rock-salt ScSb (Fm-3m) by PW91 -> volume of the unit cell (Z = 4) 203.2 Å³, volume per atom 25.40 Å³
PbGeSi₂N₄O₂ (#1) by GGA-PBE -> volume of the conventional unit cell 143.8 Å³, number of atoms in the cell 10
CaZnGa2 (R-3m) by r²SCAN -> volume of the conventional unit cell (hexagonal axes) 250.8 Å³, number of formula units Z 3
K₂LiInSb₂ (#72) by r²SCAN+rVV10 -> unit-cell volume 753.6 Å³, number of formula units Z 4
SrMnWO₆ (#149) by TM -> unit-cell volume 120.4 Å³, number of atoms in the cell 9
Mg₃ZnO₂S₂ (#25) by HSE06 -> unit cell volume (8 atoms) 109.2 Å³
Mo3Ru (Pm-3n) by LDA -> cell volume (Z = 2) 117.5 Å³, volume per atom 14.69 Å³
cubic perovskite RbMgF₃ (#221) by r²SCAN -> unit-cell volume (Z = 1) 67.10 Å³
LaRhSiN (P4/nmm) by HISS -> cell volume 129.1 Å³, number of atoms in the cell 8, volume per atom 16.14 Å³
AlBN₂ (#115) by r²SCAN -> cell volume V (Z = 1) 32.33 Å³
LiPr2S3H (Immm) by GGA-PBEsol -> cell volume V (14 atoms) 245.2 Å³
Sc₅TiAu₆ (#71) by r²SCAN -> unit cell volume (24 atoms) 457.7 Å³
Nb2AlC (R-3m) by r²SCAN+D3(BJ) -> unit-cell volume (hexagonal axes) 175.2 Å³, number of atoms in the cell 12
WSn₂ (#180) by GGA-PBE -> volume of the conventional unit cell (Z = 3) 179.5 Å³
NaCaVO₄ (#63) by GGA-PBEsol -> cell volume 384.7 Å³, number of atoms in the cell 28
PtTi₂ (#225) by WC -> unit cell volume (Z = 4) 222.1 Å³